With rev-vdW-DF2, we obtain for TlGaSTe (space group P3m1) a calculated band gap of 0.00 eV.
Calculations on Fe7Pd (space group I4/mmm) with HSE12s yield a magnetic moment of 2.74 μB/atom.
Calculations on holes in CsYZnSe3 (space group Cmcm) with HSE06 + spin-orbit coupling yield a Seebeck coefficient at 900 K (doping 1e+18 per cm³) of 652 μV/K, a Seebeck coefficient at 900 K (doping 1e+19 per cm³) of 455 μV/K, a Seebeck coefficient at 900 K (doping 1e+20 per cm³) of 263 μV/K and a Seebeck coefficient at 900 K (doping 1e+21 per cm³) of 105 μV/K.
Calculations on IrRh2Al3 (space group P4/mmm) with TPSS yield a calculated band gap of 0.00 eV.